Calculated properties

YSc<sub>2</sub>InN<sub>4</sub> (space group #139)
functional: PET-MAD-S 1.6 (machine-learned potential)
conventional cell volume (16 atoms): 201.3 Å³

SnSi<sub>5</sub> (space group #44)
functional: vdW-DF-cx
conventional cell volume: 272.4 Å³
number of atoms in the cell: 12

GdGa<sub>18</sub>B<sub>5</sub>N<sub>24</sub> (space group #1)
functional: DFT (r2SCAN)
conventional cell volume (48 atoms): 498.2 Å³

Zn<sub>2</sub>S<sub>3</sub> (space group #4)
functional: r2SCAN+rVV10
conventional cell volume (80 atoms): 1612 Å³